Crystal & Space group & Case & Functional & Remark & Result \\
\hline
Bi4Ca12N3Se & Im-3m, #229 & - & r2SCAN+rVV10 & - & N quadrupolar coupling constant C_Q (absolute value) 1.16 MHz; position of the highest-frequency peak in the nitrogen NQR spectrum 0.871 MHz; EFG V_zz (Se) 0.00 ×10²¹ V/m² \\
8H-ZnS & - & vanadium dopant on a Zn site (site 2 of 4), sublattice concentration 1/24 & PBEsol & doubtful: the cell isn't fully relaxed & total spin magnetic moment of the cell 3 μ_B; largest local magnetic moment (spin contribution) 2.220 μ_B \\
Cs2NaGdAt6 & Fm-3m & - & r2SCAN+rVV10 & - & At 6p orbital occupancy per atom 5.5; VBM-referenced center of mass of the occupied At 6p partial DOS -1.28 eV \\
SnPO5H & P-1, #2 & 119Sn Mössbauer spectrum & r²SCAN & - & ⟨δ⟩ relative to CaSnO3 or SnO2 -0.18 mm/s \\